Calculated properties

Co2CdP2 (I4/mmm, tetragonal) (under biaxial strain of +0.75% in the (100) plane) was studied in PBEsol+DMFT, where its linear specific heat coefficient γ equals 12.895 mJ/(mol K²).

NbSrO2 (C2/m, monoclinic) (in the unit cell of SrVO2) was studied in PBEsol+DMFT, where its linear specific heat coefficient γ equals 8.592 mJ/(mol K²).